We ran DFT-PBEsol on V$_3$Cr (space group P4/mmm, no. 123) and found that its unit cell volume is 49.69 Å³, its number of atoms in the cell is 4 and its volume per atom is 12.42 Å³.
When NbMo3S7Se (space group Pm) is calculated with r²SCAN+D3(BJ), the unit cell volume is 221.6 Å³, the number of formula units Z is 1 and the volume per atom is 18.47 Å³.
We ran PET-OMat-S (machine-learned potential) on SrCaTiSnO6 (space group I-4) and found that its unit cell volume is 252.3 Å³ and its number of formula units Z is 2.
We ran DFT-PBEsol on Ti$_3$Ni$_4$Ge$_2$Sn$_2$ (space group Immm, no. 71) and found that its unit cell volume (22 atoms) is 330.3 Å³.
We ran SevenNet-l3i5 (machine-learned potential) on SiGe (space group R$\bar{3}$m, no. 166) and found that its unit cell volume (hexagonal axes) is 262.9 Å³, its number of formula units Z is 6 and its volume per atom is 21.91 Å³.
We ran DFT-PBEsol on Sc4PSe3 (space group Pm-3m) and found that its unit cell volume is 153.5 Å³ and its number of formula units Z is 1.
When hexagonal WC is calculated with DFT-r2SCAN, the unit cell volume (2 atoms) is 20.83 Å³ and the volume per atom is 10.41 Å³.
We ran DFT-PBEsol on Ti$_5$Al$_3$ (space group Cmmm, no. 65) and found that its unit cell volume (16 atoms) is 255.5 Å³ and its volume per atom is 15.97 Å³.
We ran DFT-r2SCAN on BaZnGaO (space group P4/nmm, no. 129) and found that its unit cell volume is 155.9 Å³ and its number of atoms in the cell is 8.
When Eu9MgB20O41S2 (space group P63/m) is calculated with r²SCAN+rVV10, the unit cell volume is 1467 Å³, the number of atoms in the cell is 146 and the volume per atom is 10.05 Å³.
We ran DFT-PBEsol on Mg$_6$S$_4$SeTe (space group Cm, no. 8) and found that its unit cell volume (Z = 2) is 593.0 Å³ and its volume per atom is 24.71 Å³.
We ran SevenNet-l3i5 (machine-learned potential) on CaSc$_2$HfO$_6$ (space group R32, no. 155) and found that its unit cell volume (hexagonal axes) is 374.7 Å³ and its number of atoms in the cell is 30.